hydrogenated amorphous silicon, with 10% H, Al-on-Si substitution, mean over sites, Fermi level at the valence band's top, against fcc Al and Si | DFT-r2SCAN (remark: the same calculation in HSE06 failed its lab check in oxides; a learned potential made the glass) | E_f (q = 0) 0.69 eV | E_f (q = -1) 1.00 eV
melt-quenched amorphous silicon-nitrogen (42.9 at.% Si and 57.1 at.% N), Sc-on-Si substitution, mean over sites, Fermi level at the valence band's top, against hcp Sc and Si | DFT-r2SCAN (remark: the same calculation in HSE06 failed its lab check in oxides; a learned potential made the glass) | E_f (q = 0) 0.44 eV | E_f (q = -1) 0.70 eV